Simulation summary

At the r2SCAN+rVV10 level, tetragonal Bi2Cs2SY2 [I4/mmm] shows a nearest-neighbour Y–S distance of 2.64 Å, a nearest-neighbour Y–Bi distance of 3.34 Å and a nearest-neighbour Cs–S distance of 3.55 Å. At the r2SCAN+rVV10 level, YbAl2Cl8 [I41/acd] shows a nearest-neighbour Al–Cl distance of 2.14 Å and a nearest-neighbour Yb–Cl distance of 2.78 Å. At the r²SCAN level, Pd5Sb2Te2 [C2/m] shows a nearest-neighbour Pd–Te distance of 2.68 Å and a nearest-neighbour Pd–Sb distance of 2.72 Å. According to r²SCAN, monoclinic CaO6OsTi [C2] has a nearest-neighbour Os–O distance of 1.86 Å, a nearest-neighbour Ti–O distance of 1.88 Å and a nearest-neighbour Ca–O distance of 2.34 Å.